We ran r2SCAN on monoclinic LiBaAlAs2 (C2/m) and found that its lithium electric field gradient (Vzz) is 0.04 ×10²¹ V/m², its ηQ(Li) is 0.00, its Li quadrupolar coupling magnitude is 0.038 MHz, its highest zero-field quadrupole resonance frequency of the Li nuclei is 0.019 MHz, its barium electric field gradient (Vzz) is -6.22 ×10²¹ V/m² and its ηQ(Ba) is 0.93. When tetragonal TmCrO4 (I4122) is calculated with r2SCAN+U, the chromium electric field gradient (Vzz) is 10.8 ×10²¹ V/m², the ηQ(Cr) is 0.40, the Cr quadrupolar coupling magnitude is 39.0 MHz, the highest zero-field quadrupole resonance frequency of the Cr nuclei is 20.0 MHz, the oxygen electric field gradient (Vzz) is -4.18 ×10²¹ V/m² and the ηQ(O) is 1. We ran r2SCAN on tetragonal EuRuOsP2 (I-4m2) and found that its europium electric field gradient (Vzz) is -8.63 ×10²¹ V/m², its ηQ(Eu) is 0.00, its Eu quadrupolar coupling magnitude is 188 MHz, its highest zero-field quadrupole resonance frequency of the Eu nuclei is 56.5 MHz, its ruthenium electric field gradient (Vzz) is 5.74 ×10²¹ V/m² and its ηQ(Ru) is 0.00. We ran r2SCAN on orthorhombic Mg6Pb2Ge (Immm) and found that its lead electric field gradient (Vzz) is -4.69 ×10²¹ V/m², its ηQ(Pb) is 0.14, its germanium electric field gradient (Vzz) is 2.53 ×10²¹ V/m², its ηQ(Ge) is 0.11, its Ge quadrupolar coupling magnitude is 12.0 MHz and its highest zero-field quadrupole resonance frequency of the Ge nuclei is 2.00 MHz. When monoclinic Fe2Pt8Ga (C2/m) is calculated with r2SCAN, the iron electric field gradient (Vzz) is -1.27 ×10²¹ V/m², the ηQ(Fe) is 0.21, the gallium electric field gradient (Vzz) is -4.33 ×10²¹ V/m², the ηQ(Ga) is 0.09, the Ga quadrupolar coupling magnitude is 17.9 MHz and the highest zero-field quadrupole resonance frequency of the Ga nuclei is 8.96 MHz. When monoclinic MnCoP2 (P21/m) is calculated with r2SCAN, the manganese electric field gradient (Vzz) is -3.77 ×10²¹ V/m², the ηQ(Mn) is 0.66, the Mn quadrupolar coupling magnitude is 30.1 MHz, the highest zero-field quadrupole resonance frequency of the Mn nuclei is 8.43 MHz, the cobalt electric field gradient (Vzz) is -1.14 ×10²¹ V/m² and the ηQ(Co) is 0.57. We ran r2SCAN on hexagonal PrRhSn (P-62m) and found that its tin electric field gradient (Vzz) is -8.45 ×10²¹ V/m² and its ηQ(Sn) is 0.79. We ran r2SCAN+rVV10 on C6H4CuN4O2 (P21/c) and found that its copper electric field gradient (Vzz) is -12.2 ×10²¹ V/m², its ηQ(Cu) is 0.52, its Cu quadrupolar coupling magnitude is 65.1 MHz and its highest zero-field quadrupole resonance frequency of the Cu nuclei is 34.0 MHz. We ran r2SCAN on hexagonal La3PdCu2In3 (P-62m) and found that its lanthanum electric field gradient (Vzz) is 6.02 ×10²¹ V/m², its ηQ(La) is 0.20, its La quadrupolar coupling magnitude is 30.0 MHz, its highest zero-field quadrupole resonance frequency of the La nuclei is 6.40 MHz, its palladium electric field gradient (Vzz) is 2.07 ×10²¹ V/m² and its ηQ(Pd) is 0.00. When pyrochlore lead metastannate is calculated with r2SCAN, the lead electric field gradient (Vzz) is 29.6 ×10²¹ V/m², the ηQ(Pb) is 0.00, the tin electric field gradient (Vzz) is 6.37 ×10²¹ V/m², the ηQ(Sn) is 0.00, the oxygen electric field gradient (Vzz) is -5.96 ×10²¹ V/m² and the ηQ(O) is 0.23. We ran r2SCAN+rVV10 on monoclinic Ba5BiAt5 (C2/m) and found that its bismuth electric field gradient (Vzz) is 10.8 ×10²¹ V/m², its ηQ(Bi) is 0.86, its Bi quadrupolar coupling magnitude is 110 MHz and its highest zero-field quadrupole resonance frequency of the Bi nuclei is 17.2 MHz. We ran r2SCAN on monoclinic Zr4Co2Zn5 (P2/m) and found that its cobalt electric field gradient (Vzz) is 8.25 ×10²¹ V/m², its ηQ(Co) is 0.16, its Co quadrupolar coupling magnitude is 83.7 MHz and its highest zero-field quadrupole resonance frequency of the Co nuclei is 17.9 MHz. When orthorhombic CaLaGa2 (Amm2) is calculated with r2SCAN, the calcium electric field gradient (Vzz) is 0.50 ×10²¹ V/m², the ηQ(Ca) is 0.50, the Ca quadrupolar coupling magnitude is 0.489 MHz, the highest zero-field quadrupole resonance frequency of the Ca nuclei is 0.102 MHz, the lanthanum electric field gradient (Vzz) is 1.30 ×10²¹ V/m² and the ηQ(La) is 0.29. We ran r2SCAN on B6O (Cmcm) and found that its oxygen electric field gradient (Vzz) is -14.5 ×10²¹ V/m², its ηQ(O) is 0.00, its O quadrupolar coupling magnitude is 8.96 MHz and its highest zero-field quadrupole resonance frequency of the O nuclei is 2.69 MHz. When monoclinic Sr6Ga2RuO12 (C2/m) is calculated with r2SCAN, the gallium electric field gradient (Vzz) is -4.19 ×10²¹ V/m², the ηQ(Ga) is 0.30, the Ga quadrupolar coupling magnitude is 17.3 MHz, the highest zero-field quadrupole resonance frequency of the Ga nuclei is 8.79 MHz, the ruthenium electric field gradient (Vzz) is -11.5 ×10²¹ V/m² and the ηQ(Ru) is 0.50. We ran r2SCAN on orthorhombic Zr5Si2P2 (Cmce) and found that its silicon electric field gradient (Vzz) is 2.33 ×10²¹ V/m², its ηQ(Si) is 0.42, its phosphorus electric field gradient (Vzz) is 1.47 ×10²¹ V/m² and its ηQ(P) is 0.93. We ran r2SCAN on tetragonal Zr3Cu2Zn (P4/mmm) and found that its copper electric field gradient (Vzz) is -0.27 ×10²¹ V/m², its ηQ(Cu) is 0.00, its Cu quadrupolar coupling magnitude is 1.42 MHz, its highest zero-field quadrupole resonance frequency of the Cu nuclei is 0.711 MHz, its zinc electric field gradient (Vzz) is -0.13 ×10²¹ V/m² and its ηQ(Zn) is 0.00. We ran r2SCAN on trigonal La3Rh9P2 (P-3m1) and found that its phosphorus electric field gradient (Vzz) is 0.22 ×10²¹ V/m² and its ηQ(P) is 0.00. When tetragonal La2Pt4InGa3 (P-4m2) is calculated with r2SCAN, the lanthanum electric field gradient (Vzz) is 6.44 ×10²¹ V/m², the ηQ(La) is 0.04, the La quadrupolar coupling magnitude is 32.1 MHz, the highest zero-field quadrupole resonance frequency of the La nuclei is 6.88 MHz, the indium electric field gradient (Vzz) is -5.94 ×10²¹ V/m² and the ηQ(In) is 0.00. We ran r2SCAN+rVV10 on rhombohedral CaMgBiI (R-3m) and found that its iodine electric field gradient (Vzz) is -5.65 ×10²¹ V/m², its ηQ(I) is 0.00, its I quadrupolar coupling magnitude is 93.9 MHz and its highest zero-field quadrupole resonance frequency of the I nuclei is 28.2 MHz. When trigonal Sr3TeS2 (P-3m1) is calculated with r2SCAN+rVV10, the tellurium electric field gradient (Vzz) is 7.87 ×10²¹ V/m², the ηQ(Te) is 0.00, the sulfur electric field gradient (Vzz) is -0.87 ×10²¹ V/m², the ηQ(S) is 0.00, the S quadrupolar coupling magnitude is 1.46 MHz and the highest zero-field quadrupole resonance frequency of the S nuclei is 0.728 MHz. When tetragonal Au2InTe (P4/mmm) is calculated with r2SCAN, the indium electric field gradient (Vzz) is 8.80 ×10²¹ V/m², the ηQ(In) is 0.00, the In quadrupolar coupling magnitude is 164 MHz, the highest zero-field quadrupole resonance frequency of the In nuclei is 27.4 MHz, the tellurium electric field gradient (Vzz) is 6.62 ×10²¹ V/m² and the ηQ(Te) is 0.00. When rhombohedral Y4Ru2Au (R-3m) is calculated with r2SCAN, the ruthenium electric field gradient (Vzz) is 0.43 ×10²¹ V/m², the ηQ(Ru) is 0.00, the Ru quadrupolar coupling magnitude is 4.84 MHz and the highest zero-field quadrupole resonance frequency of the Ru nuclei is 1.45 MHz. When tetragonal Cs3SbBr6 (P42/m) is calculated with r2SCAN+rVV10, the antimony electric field gradient (Vzz) is -2.23 ×10²¹ V/m², the ηQ(Sb) is 0.06, the Sb quadrupolar coupling magnitude is 29.3 MHz and the highest zero-field quadrupole resonance frequency of the Sb nuclei is 8.79 MHz.